Calculated properties

CdGeO3 perovskite in Pnma | DFT (r2SCAN) | B_0 216 GPa
ZnInF6 in R-3 | DFT (r2SCAN) | B_0 27 GPa
PbCl2-type Cl2Eu | r2SCAN+rVV10 | B_0 42 GPa
Nb10CuAg in Cmmm, 1 + 1 superlattice | PET-MAD-S 1.6 (machine-learned potential) | B_0 146 GPa
cubic BAs in F-43m | r2SCANh | B_0 145 GPa [measured: bulk modulus = 148 GPa (cubic)]
Ge2In3MnY3 in P-62m | DFT (r2SCAN) | B_0 76 GPa
Al2Cu2SeTe3 in C2 | DFT-PBEsol | B_0 61 GPa
OsSi2 in Cmce | r2SCAN+rVV10 | B_0 225 GPa
Mg2Pd3Zn in P4/mmm | DFT-PBEsol | B_0 120 GPa
Cl4NaSc in Pbcn | r2SCAN+rVV10 | B_0 24 GPa
Ti3NiRh2 in P4/mmm | PET-OMat-S (machine-learned potential) | B_0 174 GPa
Co2Hf2Na5O24TlV6 in C2/c | DFT (r2SCAN) | B_0 79 GPa